{"formula": "Hf₂NbSe₂Te₄", "sg": "P3m1, no. 156", "case": "(0001) in-plane biaxial strain of +4.5%", "xc": "r²SCAN+D3(BJ)", "DOS within ~0.2 eV of EF [states/eV per atom]": 0.392, "elastic strain energy [meV per atom]": 34.55, "mean biaxial stress (tension positive) [GPa]": 4.376}
{"formula": "Sc₃Pd₂Sn₄", "sg": "P6̄, no. 174", "xc": "HISS+SOC", "DOS within ~0.2 eV of EF [states/eV per atom]": 0.486}
{"formula": "FeTe₅", "sg": "Cmmm, no. 65", "xc": "GGA-PBEsol", "DOS within ~0.2 eV of EF [states/eV per atom]": 0.844, "spin polarization near EF [%]": -35.38, "highest spin magnetic moment among all atomic sites [μ_B]": 1.773, "orbital part of the moment on the most strongly magnetic element [μ_B]": 0.159}
{"formula": "RhPtAl₂", "sg": "Cmmm, no. 65", "xc": "vdW-DF", "DOS within ~0.2 eV of EF [states/eV per atom]": 0.311, "mean carrier speed at the Fermi energy [10⁵ m/s]": 7.454}